DFT results

r2SCAN run on tetragonal Pr₆Fe₁₃Cu (space group I4/mcm, tetragonal) finished: conventional cell volume (80 atoms) = 1515 Å³
vdW-DF2 run on monoclinic Si₄Se₃S (space group C2, monoclinic) finished: conventional cell volume = 444.5 Å³, number of formula units Z = 2
PBEsol run on tetragonal Ag₂CuSbS₄ (space group I4̄2m, tetragonal) finished: conventional cell volume (16 atoms) = 346.6 Å³
EAM (force field) run on tetragonal Co₂Pd₂Pt (space group I4mm, tetragonal) finished: conventional cell volume (10 atoms) = 133.0 Å³, volume per atom = 13.30 Å³
SevenNet-l3i5 (machine-learned potential) run on MgFeB4 (space group P6/mmm) finished: conventional cell volume = 48.83 Å³, number of atoms in the cell = 6
r2SCAN+rVV10 run on tetragonal Cs₄HgTe₂I₂ (space group I4/mmm, tetragonal) finished: conventional cell volume = 850.3 Å³, number of atoms in the cell = 18
r2SCAN run on hexagonal CsLuSc₂Zr₂N₆ (space group P6₃/mmc, hexagonal) finished: conventional cell volume (24 atoms) = 331.0 Å³
r2SCAN-L run on hexagonal Cs₃As (caesium arsenide) (space group P6₃cm, hexagonal) finished: conventional cell volume = 1140 Å³, number of atoms in the cell = 24
r2SCAN run on monoclinic LaCe₂Sn₃Bi₆ (space group C2/m, monoclinic) finished: conventional cell volume = 701.7 Å³, number of atoms in the cell = 24
PET-MAD-S 1.6 (machine-learned potential) run on trigonal InAl₂NAs₂ (space group P3m1, trigonal) finished: conventional cell volume = 120.8 Å³, number of formula units Z = 1
MS2 run on tetragonal CuRh (space group P4/mmm, tetragonal) finished: conventional cell volume (Z = 1) = 25.37 Å³
r2SCAN run on Co4ZnSi3 (space group R3) finished: conventional cell volume (hexagonal axes) = 263.5 Å³, number of atoms in the cell = 24
PBE run on cubic Cd₄Te₃S (space group P4̄3m, cubic) finished: conventional cell volume (8 atoms) = 271.7 Å³
r2SCAN run on BeTe (space group P42/mnm) finished: conventional cell volume = 190.6 Å³, number of formula units Z = 4, volume per atom = 23.82 Å³
PBE+D3(BJ) run on orthorhombic AlB₃N₃Sb (space group Pmm2, orthorhombic) finished: conventional cell volume = 144.5 Å³, number of formula units Z = 1
PET-OMAD-S (machine-learned potential) run on cubic HfZr₃Ir₄As₄ (space group P4̄3m, cubic) finished: conventional cell volume = 226.7 Å³, number of atoms in the cell = 12, volume per atom = 18.89 Å³
HSE06+D3 run on monoclinic ZnN₂O₂F₄ (space group C2/m, monoclinic) finished: conventional cell volume (18 atoms) = 217.1 Å³
PBE run on Ta3W2Al3 (space group P63/mcm) finished: conventional cell volume (Z = 2) = 265.0 Å³
r2SCAN run on tetragonal CuCl₂ (cupric chloride) (space group I4₁/a, tetragonal) finished: conventional cell volume (Z = 8) = 527.8 Å³
r2SCAN+rVV10 run on cubic LiPdBi (space group F4̄3m, cubic) finished: conventional cell volume (12 atoms) = 249.6 Å³, volume per atom = 20.80 Å³
PBE run on Lu2Ge3O6N2 (space group C2/m) finished: conventional cell volume = 305.8 Å³, number of formula units Z = 2
r2SCAN run on ReO3 (space group P6322) finished: conventional cell volume (8 atoms) = 90.36 Å³
r2SCAN run on V64AgSi31C32 (space group P-6m2) finished: conventional cell volume (Z = 1) = 1436 Å³
PET-OMAD-S (machine-learned potential) run on tetragonal In₅N₄As (space group I4̄m2, tetragonal) finished: conventional cell volume (20 atoms) = 352.0 Å³